According to rVV10, InAl2Bi3 (P3m1) has a conventional cell volume of 166.5 Å³, a number of formula units Z of 1 and a volume per atom of 27.76 Å³.
At the GGA-PBEsol level, Al$_{5}$AsSb$_{4}$ (Imm2, No. 44) shows a unit-cell volume of 556.0 Å³ and a number of formula units Z of 2.
According to r²SCAN, B5N4P (Imm2) has a unit cell volume of 139.3 Å³ and a number of formula units Z of 2.
At the GGA-PBEsol level, Cd8S5Se3 (P3m1) shows a unit cell volume of 413.4 Å³ and a number of formula units Z of 1.
At the GGA-PBEsol level, 2H-AuAlO2 (P63/mmc) shows a unit cell volume (8 atoms) of 88.54 Å³.
According to PBE+D3(BJ), AlBP$_{2}$ (P$\bar{4}$m2, No. 115) has a conventional cell volume of 63.30 Å³ and a number of atoms in the cell of 4.
At the r2SCAN+rVV10 level, BeCN$_{2}$ (I$\bar{4}$2d, No. 122) shows a unit cell volume of 297.6 Å³ and a number of atoms in the cell of 32.
According to r2SCAN+U, NiNd₂BaO₅ (Immm, No. 71) has a cell volume (18 atoms) of 267.7 Å³.
According to GGA-PBE, CrCdCs$_{2}$Cl$_{6}$ (P4$_{2}$/mnm, No. 136) has a volume of the conventional unit cell of 585.6 Å³, a number of formula units Z of 2 and a volume per atom of 29.28 Å³.
According to PET-OMat-S (machine-learned potential), Mn$_{3}$Sr$_{2}$BaO$_{9}$ (P$\bar{3}$m1, No. 164) (remark: not the ground state) has a volume of the unit cell (15 atoms) of 181.5 Å³.
At the r²SCAN level, SnF2 (C2/c) shows a unit-cell volume (12 atoms) of 212.6 Å³.
According to r²SCAN, AuPt$_{2}$Ca$_{5}$ (I4/mcm, No. 140) has a unit cell volume of 840.6 Å³ and a number of atoms in the cell of 32.